Compound; Space group; Case; Method; Remark; Result
Cu6SnWSe8; F-43m; W on Sn's site; r2SCAN with HSE06 band edges; further charges may be stable; "ZPL energy for hole capture by the +1 charge state 0.54 eV; relaxation energy E_rel (hole capture, initial charge +1) 0.13 eV; average phonon energy for hole capture in charge state +1 21 meV; lower bound on the Huang–Rhys factor S for hole capture in charge state +1 6.4; classical NMP hole-capture barrier (initial charge state +1) 0.32 eV; luminescence band maximum for radiative capture of a hole by the defect with charge +1 0.41 eV"
Pb2Sn2MgS5; R3m; -; MACE-MPA-0 (machine-learned potential); -; formation energy per atom -0.62 eV atom⁻¹
(112̄0)-oriented BaZnSn surface; P6₃/mmc, no. 194; 9.3 Å slab; HSE06; -; computed direct gap E_g,dir 0.514 eV
Li₃Mg₂MoO₆; C2/m, no. 12; -; r2SCAN+U; -; "energy above the convex hull 30 meV atom⁻¹; ρ 3.90 g/cm3"